Compound, Symmetry, Functional, Result
C₆H₆N₂O₃, "P1̄, triclinic", r2SCAN+rVV10, stiffness coefficient c24 -2.6 GPa; stiffness coefficient c25 -0.6 GPa; stiffness coefficient c26 0.5 GPa; stiffness coefficient c34 10.1 GPa; stiffness coefficient c35 1.9 GPa; stiffness coefficient c36 -1.1 GPa
Pd₂Ca₅, "C2/c, monoclinic", r²SCAN, stiffness coefficient c11 44.9 GPa; stiffness coefficient c12 20.1 GPa; stiffness coefficient c13 24.9 GPa; stiffness coefficient c22 46.7 GPa; stiffness coefficient c23 27.0 GPa; stiffness coefficient c33 57.2 GPa